Computed values

SiCAs2 (space group Pmn21, orthorhombic); r²SCAN+D3(BJ); unit-cell volume (Z = 2) 135.3 Å³
Ni3Fe (space group Pmmn, orthorhombic); PBEsol; volume of the unit cell (8 atoms) 84.60 Å³
WGeSi (space group Cmcm); PBE; volume of the conventional unit cell 174.7 Å³; number of formula units Z 4
RuPd2PtGe2 (space group P-4m2); r²SCAN+rVV10; cell volume 93.39 Å³; number of atoms in the cell 6
BeNiCo3O8 (space group R3m, rhombohedral); r²SCAN+U; cell volume (hexagonal axes, Z = 3) 349.4 Å³
Sr2RuSnO6 (space group P4/mcc, tetragonal); PBEsol; unit cell volume (Z = 2) 252.3 Å³; volume per atom 12.61 Å³
CaLaAuGa (space group F-43m, cubic); PET-OMAD-S (machine-learned potential); volume of the conventional unit cell 392.5 Å³; number of atoms in the cell 16
Lu5YCu4 (space group P4mm); r²SCAN; unit-cell volume 214.6 Å³; number of atoms in the cell 10